Computed values

Compound & Method & Remark & High-frequency relative permittivity ε$_{∞}$ of the film normal to the interface \\
\hline
Ta$_{2}$O$_{5}$(100) [C2/c]/MoN(11$\bar{2}$0) [P6$_{3}$mc] interface & r²SCAN+rVV10 & this method missed its lab check & 5.12 \\
Si$_{2}$N$_{2}$O(010) [Cmc2$_{1}$]/Au(111) [Fm$\bar{3}$m] interface & r²SCAN+rVV10 & this method missed its lab check & 3.28 \\
Pbam PbZrO3(001), distorted by relaxation, on P-6m2 WN(10-12) & r²SCAN+rVV10 & this method missed its lab check & 5.73 \\
epitaxial HfO2 on Si(001), with 6 added O atoms & r²SCAN+rVV10 & not checked against measurements & 4.52 \\